Computed values

formula & space group & theory & result \\
\hline
Y3Zr2N4 & C2/m & DFT (PBEsol) & ρel-ph (T = 300 K, lowest-resistivity direction) 36.22 μΩ-cm; maximum-to-minimum directional resistivity ratio 1.64; phonon contribution to the electrical resistivity at 77 K (Ziman formula) 3.53 μΩ-cm; phonon-limited (1/ρ)(dρ/dT) at T = 300 K 0.438 % per K; τ_Drude(300 K) 13.0 fs; ħω_p (PBEsol) 2.88 eV \\
Cu1 Rh3 Zn4 & I4/mmm & r2SCAN meta-GGA & ρel-ph (T = 300 K, lowest-resistivity direction) 4.67 μΩ-cm \\
Hf1 N2 Sc1 & P4/mmm & DFT (PBEsol) & ρel-ph (T = 300 K, lowest-resistivity direction) 8.78 μΩ-cm; maximum-to-minimum directional resistivity ratio 1.06; phonon contribution to the electrical resistivity at 77 K (Ziman formula) 0.66 μΩ-cm; phonon-limited (1/ρ)(dρ/dT) at T = 300 K 0.479 % per K; τ_Drude(300 K) 11.3 fs; ħω_p (PBEsol) 6.89 eV \\
Ge2 Zr1 & Cmcm & DFT (PBEsol) & ρel-ph (T = 300 K, lowest-resistivity direction) 20.49 μΩ-cm; maximum-to-minimum directional resistivity ratio 3.42; phonon contribution to the electrical resistivity at 77 K (Ziman formula) 3.62 μΩ-cm; phonon-limited (1/ρ)(dρ/dT) at T = 300 K 0.372 % per K; τ_Drude(300 K) 15.3 fs; ħω_p (PBEsol) 3.40 eV \\
MnP-type PdSi & Pnma & r2SCAN meta-GGA & ρel-ph (T = 300 K, lowest-resistivity direction) 12.30 μΩ-cm \\
Na5Ca2N & R-3m & r2SCAN meta-GGA & ρel-ph (T = 300 K, lowest-resistivity direction) 3.49 μΩ-cm \\
Co6 Ga1 Mn5 & P3̄m1 & DFT (PBEsol) & ρel-ph (T = 300 K, lowest-resistivity direction) 85.98 μΩ-cm; unsigned mean current spin polarisation with phonon scattering alone 0.00 %; phonon-limited current spin polarization P, maximized over direction 0.00 % \\
Mg3Zr8N11 & R-3m & r2SCAN meta-GGA & ρel-ph (T = 300 K, lowest-resistivity direction) 37.83 μΩ-cm; maximum-to-minimum directional resistivity ratio 42.52; phonon-limited resistivity at 77 K from the Ziman formula (r2SCAN) 5.57 μΩ-cm; phonon-limited (1/ρ)(dρ/dT) at T = 300 K from r2SCAN 0.422 % per K; r2SCAN Drude scattering time τ at 300 K 4.8 fs; r2SCAN plasma frequency 4.28 eV \\